First-principles data

r²SCAN predicts that Ba2MgAu4In3 [P-4m2, no. 115] has an Au–In nearest-neighbor distance of 2.76 Å, a Mg–Au nearest-neighbor distance of 2.79 Å and a Ba–Au nearest-neighbor distance of 3.58 Å. r2SCAN+rVV10 gives Cs2Li4BiAs [Pmm2, no. 25] a Li–Li nearest-neighbor distance of 2.55 Å, a Li–As nearest-neighbor distance of 2.59 Å, a Li–Bi nearest-neighbor distance of 2.81 Å and a Cs–Li nearest-neighbor distance of 3.56 Å. r2SCAN+rVV10 predicts that Cs2CdZrS4 [Fddd, no. 70] has a Zr–S nearest-neighbor distance of 2.41 Å, a Cd–S nearest-neighbor distance of 2.55 Å and a Cs–S nearest-neighbor distance of 3.67 Å. r2SCAN+rVV10 gives La4Bi2AsS [Imma, no. 74] a La–As nearest-neighbor distance of 3.07 Å, a La–S nearest-neighbor distance of 3.07 Å and a La–Bi nearest-neighbor distance of 3.25 Å. r2SCAN+rVV10 predicts that Th2AsBr2 [P-3m1] has a Th–As nearest-neighbor distance of 2.89 Å and a Th–Br nearest-neighbor distance of 3.09 Å. r²SCAN gives MgIr4Ga3 [R-3m, no. 166] an Ir–Ga nearest-neighbor distance of 2.55 Å and a Mg–Ir nearest-neighbor distance of 2.65 Å. r²SCAN predicts that CrPd4CuGa2 [P4/mmm, no. 123] has a Pd–Cu nearest-neighbor distance of 2.63 Å, a Pd–Ga nearest-neighbor distance of 2.63 Å and a Cr–Pd nearest-neighbor distance of 2.70 Å. r²SCAN predicts that Sr6Cu2Sn7 [C2/m, no. 12] has a Cu–Sn nearest-neighbor distance of 2.72 Å, a Sn–Sn nearest-neighbor distance of 2.91 Å, a Sr–Cu nearest-neighbor distance of 3.35 Å and a Sr–Sn nearest-neighbor distance of 3.40 Å. r2SCAN+rVV10 predicts that EuYbI4 [P2/m, no. 10] has an Yb–I nearest-neighbor distance of 3.12 Å and a Eu–I nearest-neighbor distance of 3.22 Å. r²SCAN gives Ba2MgAu3Ga4 [P-4m2, no. 115] an Au–Ga nearest-neighbor distance of 2.66 Å, a Mg–Ga nearest-neighbor distance of 2.74 Å and a Ba–Ga nearest-neighbor distance of 3.52 Å. r²SCAN predicts that Hf5Co4Zn [P4/mmm, no. 123] has a Hf–Co nearest-neighbor distance of 2.74 Å and a Hf–Zn nearest-neighbor distance of 2.84 Å. r2SCAN+rVV10 gives C15H16ClN3O4 [P-1] a H–N nearest-neighbor distance of 1.02 Å, a C–H nearest-neighbor distance of 1.07 Å, a C–N nearest-neighbor distance of 1.34 Å, a C–C nearest-neighbor distance of 1.36 Å and an O–Cl nearest-neighbor distance of 1.44 Å. r2SCAN+rVV10 predicts that Cs3VO3Se [P21/m, no. 11] has a V–O nearest-neighbor distance of 1.69 Å, a V–Se nearest-neighbor distance of 2.37 Å and a Cs–O nearest-neighbor distance of 2.92 Å. r²SCAN predicts that Ni2AgZn9 [P4/mmm, no. 123] has a Ni–Zn nearest-neighbor distance of 2.59 Å, a Zn–Zn nearest-neighbor distance of 2.59 Å and an Ag–Zn nearest-neighbor distance of 2.66 Å. r2SCAN+U predicts that Cu6MoO8 [Pm-3, no. 200] has a Cu–O nearest-neighbor distance of 1.93 Å and a Mo–O nearest-neighbor distance of 2.18 Å. r²SCAN predicts that AgCO2N6 [P2/c, no. 13] has an O–N nearest-neighbor distance of 1.24 Å, a N–N nearest-neighbor distance of 1.29 Å, a C–N nearest-neighbor distance of 1.32 Å and an Ag–N nearest-neighbor distance of 2.21 Å. r²SCAN gives ZrFe6Sn6 [P6/mmm] a Fe–Fe nearest-neighbor distance of 2.68 Å, a Fe–Sn nearest-neighbor distance of 2.70 Å and a Zr–Sn nearest-neighbor distance of 2.93 Å. r2SCAN+rVV10 predicts that LiCr2TiSe6 [P-3m1, no. 164] has a Cr–Se nearest-neighbor distance of 2.48 Å, a Ti–Se nearest-neighbor distance of 2.56 Å and a Li–Se nearest-neighbor distance of 2.69 Å. r2SCAN+rVV10 gives Rb3SrIn3I8 [R-3m] a Sr–I nearest-neighbor distance of 3.29 Å, an In–I nearest-neighbor distance of 3.48 Å and a Rb–I nearest-neighbor distance of 3.61 Å. r²SCAN gives CaYAuSn [F-43m] a Ca–Au nearest-neighbor distance of 3.21 Å, a Ca–Sn nearest-neighbor distance of 3.21 Å and an Y–Au nearest-neighbor distance of 3.21 Å. r²SCAN gives ordered Ag3Ga0.5Al0.5 [R-3, no. 148] an Ag–Al nearest-neighbor distance of 2.71 Å and an Ag–Ga nearest-neighbor distance of 2.71 Å. r²SCAN gives V2Mo7 [P-3m1, no. 164] a Mo–Mo nearest-neighbor distance of 2.68 Å and a V–Mo nearest-neighbor distance of 2.69 Å. r2SCAN+rVV10 predicts that Sb3SeI7 [P3m1] has a Sb–Se nearest-neighbor distance of 2.77 Å and a Sb–I nearest-neighbor distance of 3.03 Å. r2SCAN+rVV10 predicts that Tl2TiI2Br4 [I4/mmm, no. 139] has a Ti–Br nearest-neighbor distance of 2.48 Å, a Ti–I nearest-neighbor distance of 2.78 Å and a Tl–I nearest-neighbor distance of 3.62 Å.